First-principles data

* orthorhombic K₂MnPo₂ [Ibam]: r2SCAN+rVV10 electron effective mass 0.30 m_e
* YSbS3 [P21/m]: r2SCAN+rVV10 electron effective mass 0.80 m_e
* cubic AgCdIrH₆ [F4̄3m]: GGA-PBEsol electron effective mass 0.57 m_e
* rhombohedral Li₂PdTeO₆ [R3]: r²SCAN electron effective mass 4.60 m_e
* orthorhombic Sr₃O₂(SO₄) [Cmc2₁]: r²SCAN electron effective mass 0.51 m_e
* orthorhombic NdEuCuS₃ [Pnma]: r²SCAN electron effective mass 1.20 m_e
* triclinic C₁₆H₂₄B₂P₂ [P1̄], pressure: 0.5 GPa: rVV10 electron effective mass 2.29 m_e
* Rb2NpPu2Se6 [C2/m]: r2SCAN+rVV10 electron effective mass 6.40 m_e
* FrNdSe2 [R-3m]: r2SCAN+rVV10 electron effective mass 0.48 m_e
* rhombohedral InIrSe₃ [R3̄]: r²SCAN electron effective mass 0.44 m_e
* anti-La2O3-type trimagnesium dinitride: BLYP electron effective mass 0.18 m_e
* orthorhombic BeCd₂SeTe₂ [Imm2], with the lattice vectors of BeZn₂SeTe₂: r²SCAN electron effective mass 0.39 m_e
* CdIn2SiO6 [R-3]: PBEsol+D3 electron effective mass 0.20 m_e
* hexagonal Ba₂(NO₃)(OH)₃ [P6̄2m]: r²SCAN electron effective mass 5.60 m_e
* trigonal KNaReCl₆ [P3̄1c]: r2SCAN+rVV10 electron effective mass 16.00 m_e
* rhombohedral Cd₅Mg₂Te₇ [R3m], -2.4% strain along the [0001] axis, no transverse cell relaxation: r²SCAN electron effective mass 0.12 m_e
* tetragonal LiTa₃Rh₄Sb₄ [I4̄2m]: r²SCAN electron effective mass 0.50 m_e
* orthorhombic PdSeS [P2₁2₁2₁]: r2SCAN+rVV10 electron effective mass 0.46 m_e
* rhombohedral Ca₃SO₆ [R3̄]: r²SCAN electron effective mass 0.90 m_e
* cubic K₆NbAs₃O [P2₁3]: r2SCAN+rVV10 electron effective mass 1.20 m_e
* rhombohedral ordered In₀.₄Ga₀.₄Al₀.₂N [R3m]: r2SCAN+rVV10 electron effective mass 0.12 m_e
* chalcopyrite cadmium silicon diarsenide, +2% strain along the [001] axis, no transverse cell relaxation: GGA-PBEsol electron effective mass 0.04 m_e
* monoclinic Li₄Sr₃SnPbN₆ [Cm]: GGA-PBEsol electron effective mass 0.22 m_e
* paraelectric lithium metaniobate [R3̄c]: mBEEF electron effective mass 0.64 m_e